{"compound": "La₅PtZn₄", "space_group": "P4/mmm, No. 123", "method": "r²SCAN", "E_hull [meV/atom]": 32, "E_coh per atom [eV per atom]": 3.62, "electronic density of states at the Fermi level N(EF) [per eV per atom]": 0.79, "γ_bare [mJ/(mol K²)]": 18.6, "density [g cm⁻³]": 7.33, "formation energy with SOC [eV per atom]": -0.490}